Calculated properties

Crystal, Symmetry, System, Theory, Remark, Result
monoclinic ordered Ba₂AuAs₀.₅P₀.₅, "P2/m, no. 10", -, r2SCAN+SOC, -, valence spin splitting 0.00 meV; valence spin splitting coefficient α 0.00 eV Å; conduction spin splitting 0.00 meV; conduction spin splitting coefficient α 0.00 eV Å
a-Ti₀.₈Si₀.₂O₂ gate dielectric on single-layer MoS₂, -, -, r2SCAN with hybrid band edges, a learned potential made the glass; this method failed its lab check, hole barrier 2.478 eV
triclinic Al₇BBe₄O₁₆, "P1, no. 1", -, r2SCAN, -, bulk modulus 230 GPa
tetragonal Au₄Ga₃SiSr₂, "P4̄m2, no. 115", -, r2SCAN, -, states at the Fermi level per eV per atom of its element (Sr 4d) 0.43; states at the Fermi level per eV per atom of its element (Au 5d) 0.10; states at the Fermi level per eV per atom of its element (Ga 4s) 0.069; states at the Fermi level per eV per atom of its element (Ga 4p) 0.53; states at the Fermi level per eV per atom of its element (Si 3p) 0.32
tetragonal In₃La₄Pd, "P4/mmm, no. 123", -, r2SCAN, -, width of hyperbolic range 0.00 eV; mean interband ε2 from 800 to 2500 nm 35
anatase TiO2, I41/amd, interstitial Ru, r2SCAN with HSE06 band edges, further charges may be stable, transition level above valence band (+4/+3) 1.64 eV; transition level below conduction band (+4/+3) 2.00 eV
tetragonal Ba₂CaGa₂O₆, "I4/mmm, no. 139", -, r2SCAN, -, electron mass (in the ab plane) 0.30 m_e; electron mass (along c) 0.97 m_e
monoclinic LaMn₄O₁₀Sr₃, "Pm, no. 6", -, r2SCAN+U, -, magnetic moment 0.01 μB/atom
rhombohedral N₂SrZr, "R3̄m, no. 166", -, r2SCAN, -, lowest optical phonon at the zone centre (negative if imaginary) 83.08 cm⁻¹
rhombohedral B₆O(101̄1) surface, "R3̄m, no. 166", "terminated by O over 2 B, from the bulk band edges", HSE06, -, surface electron affinity 3.84 eV
monoclinic F₄NaSb, "P2₁/c, no. 14", -, r2SCAN+rVV10, -, "electrons per atom (filled shells, Sb 5s) 1.6; band centre from the valence band top (filled shells, Sb 5s) -5.16 eV; electrons per atom (filled shells, Sb 5p) 1.2; band centre from the valence band top (filled shells, Sb 5p) -3.72 eV; electrons per atom (filled shells, F 2p) 5.6; band centre from the valence band top (filled shells, F 2p) -3.31 eV"
cubic Si(100) covered by rhombohedral CsGeI₃(112̄0), -, -, r2SCAN+rVV10, -, shortest distance across 2.44 Å; interface dipole 0.160 eV
RbAu, Pm-3m, -, r2SCAN, -, bulk modulus 16 GPa
orthorhombic NiO₄TiZn, "Imma, no. 74", -, r2SCAN+U shifted to the HSE06 gap, -, refractive index at 589 nm (along a) 2.15; refractive index at 589 nm (along b) 2.23; refractive index at 589 nm (along c) 2.32
orthorhombic Co₂HfSc₂, "Cmmm, no. 65", -, r2SCAN, -, states at the Fermi level per eV per atom of its element (Sc 3d) 0.61; states at the Fermi level per eV per atom of its element (Hf 5d) 0.37; states at the Fermi level per eV per atom of its element (Co 3d) 0.19
orthorhombic CaHfNi₁₀, "Pmmm, no. 47", -, r2SCAN, -, resistivity times mean free path along worst axis 15.4 ×10⁻¹⁶ Ω m²; spin polarisation of current 8 %